Computed values

Q: What does r2SCAN meta-GGA give for Ti$_{11}$Co$_4$Ga$_9$ (Cmmm)?
A: The average volume per atom is 14.7 Å3/atom.